First-principles data

Formula	Symmetry	Method	Result
HfVCAs	P-3m1, no. 164	r2SCAN	states at the Fermi level per eV per atom of its element (Hf 5d) 0.31; states at the Fermi level per eV per atom of its element (V 3d) 0.51; states at the Fermi level per eV per atom of its element (C 2p) 0.044; states at the Fermi level per eV per atom of its element (As 4s) 0.009; states at the Fermi level per eV per atom of its element (As 4p) 0.089
Y4SnTe3	Cmmm, no. 65	r2SCAN+rVV10	states at the Fermi level per eV per atom of its element (Y 4d) 0.59; states at the Fermi level per eV per atom of its element (Sn 5s) 0.004; states at the Fermi level per eV per atom of its element (Sn 5p) 0.11; states at the Fermi level per eV per atom of its element (Te 5s) 0.004; states at the Fermi level per eV per atom of its element (Te 5p) 0.068
V4AuGeN2	P-6m2, no. 187	r2SCAN	states at the Fermi level per eV per atom of its element (V 3d) 0.76; states at the Fermi level per eV per atom of its element (Au 5d) 0.10; states at the Fermi level per eV per atom of its element (Ge 4s) 0.014; states at the Fermi level per eV per atom of its element (Ge 4p) 0.17; states at the Fermi level per eV per atom of its element (N 2p) 0.082
CaRhAuGa2	P4/nmm	r2SCAN	states at the Fermi level per eV per atom of its element (Ca 3d) 0.37; states at the Fermi level per eV per atom of its element (Rh 4d) 0.49; states at the Fermi level per eV per atom of its element (Au 5d) 0.11; states at the Fermi level per eV per atom of its element (Ga 4s) 0.074; states at the Fermi level per eV per atom of its element (Ga 4p) 0.49
Y2Ag3SnSe6	C2/m, no. 12	r2SCAN	states at the Fermi level per eV per atom of its element (Ag 4d) 0.061; states at the Fermi level per eV per atom of its element (Y 4d) 0.11; states at the Fermi level per eV per atom of its element (Sn 5s) 0.49; states at the Fermi level per eV per atom of its element (Sn 5p) 0.037; states at the Fermi level per eV per atom of its element (Se 4p) 0.20
Y2PtZn	Amm2, no. 38	r2SCAN	states at the Fermi level per eV per atom of its element (Y 4d) 1.01; states at the Fermi level per eV per atom of its element (Pt 5d) 0.11; states at the Fermi level per eV per atom of its element (Zn 3d) 0.009
Sr3ZnGe3	C2/m, no. 12	r2SCAN	states at the Fermi level per eV per atom of its element (Sr 4d) 0.16; states at the Fermi level per eV per atom of its element (Zn 3d) 0.003; states at the Fermi level per eV per atom of its element (Ge 4s) 0.019; states at the Fermi level per eV per atom of its element (Ge 4p) 0.099
Mn3Al	Pmmm	r2SCAN	states at the Fermi level per eV per atom of its element (Mn 3d) 0.47; states at the Fermi level per eV per atom of its element (Al 3p) 0.19
HfTa5Mn4	P4/mmm	r2SCAN	states at the Fermi level per eV per atom of its element (Hf 5d) 0.69; states at the Fermi level per eV per atom of its element (Ta 5d) 0.44; states at the Fermi level per eV per atom of its element (Mn 3d) 0.28
Ca2InN	R-3m	r2SCAN	states at the Fermi level per eV per atom of its element (Ca 3d) 0.11; states at the Fermi level per eV per atom of its element (In 5s) 0.064; states at the Fermi level per eV per atom of its element (In 5p) 0.69; states at the Fermi level per eV per atom of its element (N 2p) 0.076
Sr2HfPt4Ga3	P-4m2, no. 115	r2SCAN	states at the Fermi level per eV per atom of its element (Sr 4d) 0.49; states at the Fermi level per eV per atom of its element (Hf 5d) 1.12; states at the Fermi level per eV per atom of its element (Pt 5d) 0.46; states at the Fermi level per eV per atom of its element (Ga 4s) 0.045; states at the Fermi level per eV per atom of its element (Ga 4p) 0.60
MgRhGe	I4/mmm, no. 139	r2SCAN	states at the Fermi level per eV per atom of its element (Rh 4d) 0.18; states at the Fermi level per eV per atom of its element (Ge 4s) 0.019; states at the Fermi level per eV per atom of its element (Ge 4p) 0.36
Fe3Co	P4/nmm, no. 129	r2SCAN	states at the Fermi level per eV per atom of its element (Fe 3d) 0.36; states at the Fermi level per eV per atom of its element (Co 3d) 0.13
Fe3Ni3Al2	Pmmm, no. 47	r2SCAN	states at the Fermi level per eV per atom of its element (Fe 3d) 0.70; states at the Fermi level per eV per atom of its element (Ni 3d) 0.70; states at the Fermi level per eV per atom of its element (Al 3p) 0.24
Mo12AlGe3	Pmmm, no. 47	r2SCAN	states at the Fermi level per eV per atom of its element (Mo 4d) 0.57; states at the Fermi level per eV per atom of its element (Al 3p) 0.13; states at the Fermi level per eV per atom of its element (Ge 4s) 0.009; states at the Fermi level per eV per atom of its element (Ge 4p) 0.11
Ta5Ga2Ge	I4/mcm, no. 140	r2SCAN	states at the Fermi level per eV per atom of its element (Ta 5d) 0.77; states at the Fermi level per eV per atom of its element (Ga 4s) 0.023; states at the Fermi level per eV per atom of its element (Ga 4p) 0.15; states at the Fermi level per eV per atom of its element (Ge 4s) 0.007; states at the Fermi level per eV per atom of its element (Ge 4p) 0.096